DFT results

1. ordered Mg<sub>0.75</sub>Zn<sub>0.25</sub>Se<sub>0.25</sub>Te<sub>0.75</sub> (Cm): HSE06 shortest Se–neighbor distance in the first coordination shell 2.525 angstrom, distance from Se to its farthest first-shell neighbor 2.640 angstrom